Formula & Space group & Method & Remark & Net moment [μB per formula unit] \\
\hline
PtNi5 & P-3m1 & revPBE & another spin order may be lower & 3.44 \\
SrRh2Se4 & P-6 & DFT (r2SCAN) & - & 0.00 \\
Cs2CuNbTe4 & Fddd & r²SCAN+rVV10 & - & 0.00 \\
zinc titanium nitride (ZnTiN2) & P3m1 & DFT (r2SCAN) & - & 0.00 \\
SrFe2N3 & Cmc21 & DFT (r2SCAN) & - & 0.00 \\
YScSe2 & Fd-3m & DFT (r2SCAN) & - & 0.00 \\
Cs2HfO3 & Cmcm & DFT (r2SCAN) & - & 0.00 \\
La3Si2O & Cmmm & r²SCAN+rVV10 & - & 0.68 \\